First-principles data

compound & space group & theory & result \\
\hline
CaGa$_{2}$Pd & Cmcm & r2SCAN & average Ca Bader charge 1.37 e; average Pd Bader charge -1.11 e; average Ga Bader charge -0.13 e \\
CoGe$_{2}$IrTa$_{2}$ & Pm & r2SCAN & distance between the nearest cobalt and germanium atoms 2.43 Å; distance between the nearest tantalum and cobalt atoms 2.43 Å; distance between the nearest iridium and germanium atoms 2.55 Å; distance between the nearest tantalum and iridium atoms 2.55 Å \\